Calculated properties

With r2SCAN+rVV10, we obtain for the barium magnesium indium arsenide Ba2MgIn2As4 [C2/m, no. 12] a shear modulus of 24.0 GPa, a Young's modulus of 61.2 GPa, a Poisson ratio of 0.28, a density of 5.55 g/cm³, a hydrostatic bulk modulus of 45.1 GPa and a universal anisotropy index of 0.79.

With rSCAN, we obtain for the V_Nb^0 defect (site 2 of 4) in Nb2AsP [C2, no. 5] (36 atoms per supercell, pure elements as reference) (remark: doubtful: it includes the strain energy of another functional's geometry) a formation energy of 4.31 eV.

With r²SCAN, we obtain for intermetallic ThV2Al20 [Fd-3m, no. 227] a bulk modulus of 103 GPa.

With r2SCAN+U, we obtain for the cesium potassium chromium fluoride CsK2CrF6 [P21/c, no. 14] an energy above hull of 48 meV/atom and a density of 3.45 g/cm³.